Calculated properties

Within DFT-r2SCAN, a (001)-oriented surface of tetragonal ZnBeGe2As4 (No. 82) (top layer half a layer of As, then ZnGe, from the bulk band edges) is found to have a surface electron affinity of 4.2 eV.

Within DFT-r2SCAN, orthorhombic ordered W0.5Mo0.5Ni3 (No. 25) is found to have an imaginary part of the dielectric constant due to interband transitions at 0.5 eV of 31, an imaginary part of the dielectric constant due to interband transitions at 0.75 eV of 31, an imaginary part of the dielectric constant due to interband transitions at 1 eV of 44, an imaginary part of the dielectric constant due to interband transitions at 1.25 eV of 43, an imaginary part of the dielectric constant due to interband transitions at 1.5 eV of 47 and an imaginary part of the dielectric constant due to interband transitions at 2 eV of 43.

tetragonal ordered CdTe0.5S0.5 (No. 115) was studied in DFT-r2SCAN, where its highest Γ-point phonon frequency of the simulation cell equals 249.9 1/cm and its enthalpy of mixing ΔH_mix from the F-43m end members CdTe and CdS equals 39.44 meV/atom.

Within r2SCAN with HSE06 band edges, Sn on the Bi site in orthorhombic InBi2AgS5 (No. 36) (4a (0, 0.35, 0.28), allowed μi giving the lowest defect ΔHf) (remark: further charges may be stable) is found to have a ΔEf(q = +1) with the Fermi energy at the VBM of 0.96 eV and a ΔEf(q = -1) with the Fermi energy at the VBM of 1.09 eV.